Task: estimate the PBEsol result for Zn<sub>2</sub>HgBeMg<sub>2</sub>Te<sub>3</sub>S<sub>3</sub> (P1, No. 1).
Answer: unit cell volume 293.1 Å³ and number of atoms in the cell 12